Q: What does r2SCAN+rVV10 give for the ZrSiS/1L-SnSe2 junction?
A: The unrelaxed work of adhesion is 0.262 J/m^2, the monolayer–substrate separation is 3.327 Å, the work function Φ of the contact is 4.818 eV and the E_vac(with sheet) − E_vac(without sheet) is 0.444 eV.

Q: What does r2SCAN+rVV10 give for the WSi2(110)/1L-GaTe junction?
A: The unrelaxed work of adhesion is 0.896 J/m^2, the monolayer–substrate separation is 2.73 Å and the work function Φ of the contact is 4.26 eV.

Q: What does r2SCAN+rVV10 give for monolayer GaS on Ag(110)?
A: The unrelaxed work of adhesion is 0.509 J/m^2, the monolayer–substrate separation is 2.563 Å and the work function Φ of the contact is 4.147 eV.

Q: What does r2SCAN+rVV10 give for the 1T-TaSe2/1L-WSi2N4 junction?
A: The unrelaxed work of adhesion is 0.307 J/m^2, the monolayer–substrate separation is 3.35 Å and the work function Φ of the contact is 4.82 eV.

Task: estimate the r2SCAN+rVV10 result for the VN(100)/1L-WSSe (Se side down) junction.
Answer: unrelaxed work of adhesion 0.535 J/m^2, monolayer–substrate separation 3.078 Å, work function Φ of the contact 3.780 eV and E_vac(with sheet) − E_vac(without sheet) 0.803 eV

Task: estimate the r2SCAN+rVV10 result for the Pt(100)/1L-α-In2Se3 (octahedral In down) junction (remark: the sheet didn't stay whole).
Answer: unrelaxed work of adhesion 2.906 J/m^2, monolayer–substrate separation 2.039 Å, work function Φ of the contact 5.801 eV and E_vac(with sheet) − E_vac(without sheet) -0.751 eV

Q: What does r2SCAN+rVV10 give for the TiTe2/1L-MoSe2 junction?
A: The unrelaxed work of adhesion is 0.278 J/m^2, the monolayer–substrate separation is 3.61 Å, the work function Φ of the contact is 5.03 eV and the E_vac(with sheet) − E_vac(without sheet) is -0.0662 eV.

Task: estimate the r2SCAN+rVV10 result for the TiN(110)/1L-SnSe junction (remark: the sheet didn't stay whole).
Answer: unrelaxed work of adhesion 3.22 J/m^2, work function Φ of the contact 3.05 eV and E_vac(with sheet) − E_vac(without sheet) 1.60 eV

Task: estimate the r2SCAN+rVV10 result for the Bi(0001)/1L-antimonene junction.
Answer: unrelaxed work of adhesion 0.326 J/m^2, monolayer–substrate separation 3.09 Å, work function Φ of the contact 4.06 eV and E_vac(with sheet) − E_vac(without sheet) -0.0724 eV

Task: estimate the r2SCAN+rVV10 result for monolayer PtSe2 on Cu(110).
Answer: unrelaxed work of adhesion 1.28 J/m^2, monolayer–substrate separation 2.08 Å, work function Φ of the contact 4.52 eV and E_vac(with sheet) − E_vac(without sheet) 0.344 eV

Q: What does r2SCAN+rVV10 give for the Ni(111)/1L-HfS2 junction?
A: The unrelaxed work of adhesion is 1.305 J/m^2, the monolayer–substrate separation is 2.018 Å, the work function Φ of the contact is 5.028 eV and the E_vac(with sheet) − E_vac(without sheet) is 0.085 eV.

Task: estimate the r2SCAN+rVV10 result for the Ca2N/1L-HfS2 junction (remark: the sheet didn't stay whole).
Answer: unrelaxed work of adhesion 2.18 J/m^2, monolayer–substrate separation 2.24 Å, work function Φ of the contact 3.59 eV and E_vac(with sheet) − E_vac(without sheet) 1.36 eV

Task: estimate the r2SCAN+rVV10 result for the TiC(100)/1L-WSe2 junction.
Answer: unrelaxed work of adhesion 0.426 J/m^2, monolayer–substrate separation 3.27 Å, work function Φ of the contact 4.63 eV and E_vac(with sheet) − E_vac(without sheet) -0.153 eV

Q: What does r2SCAN+rVV10 give for the Co(0001)/1L-MoSSe (S side down) junction?
A: The unrelaxed work of adhesion is 1.29 J/m^2, the monolayer–substrate separation is 2.15 Å, the work function Φ of the contact is 5.13 eV and the E_vac(with sheet) − E_vac(without sheet) is -0.904 eV.

Task: estimate the r2SCAN+rVV10 result for monolayer GeS on CuZn(110).
Answer: unrelaxed work of adhesion 0.910 J/m^2, monolayer–substrate separation 2.519 Å, work function Φ of the contact 4.841 eV and E_vac(with sheet) − E_vac(without sheet) -0.396 eV

Task: estimate the r2SCAN+rVV10 result for the 1T-TaS2/1L-ZrSe2 junction.
Answer: unrelaxed work of adhesion 0.275 J/m^2, monolayer–substrate separation 3.26 Å and work function Φ of the contact 5.18 eV

Q: What does r2SCAN+rVV10 give for the Co(0001)/1L-HfS2 junction?
A: The unrelaxed work of adhesion is 1.154 J/m^2, the monolayer–substrate separation is 2.136 Å, the work function Φ of the contact is 5.190 eV and the E_vac(with sheet) − E_vac(without sheet) is -0.127 eV.

Q: What does r2SCAN+rVV10 give for the Td-WTe2/1L-PbI2 junction?
A: The unrelaxed work of adhesion is 0.196 J/m^2, the monolayer–substrate separation is 3.573 Å, the work function Φ of the contact is 4.589 eV and the E_vac(with sheet) − E_vac(without sheet) is -0.029 eV.

Q: What does r2SCAN+rVV10 give for the Cu(110)/1L-Bi2Te3 junction?
A: The unrelaxed work of adhesion is 1.20 J/m^2, the monolayer–substrate separation is 2.13 Å, the work function Φ of the contact is 4.49 eV and the E_vac(with sheet) − E_vac(without sheet) is -0.143 eV.

Q: What does r2SCAN+rVV10 give for monolayer MoSSe (S side down) on RhTe2?
A: The unrelaxed work of adhesion is 0.322 J/m^2, the monolayer–substrate separation is 3.294 Å, the work function Φ of the contact is 5.198 eV and the E_vac(with sheet) − E_vac(without sheet) is -0.913 eV.